Computed values

With r²SCAN, we obtain for FeSb2O6 in P312 a conventional cell volume of 102.1 Å³, a number of formula units Z of 1 and a volume per atom of 11.35 Å³.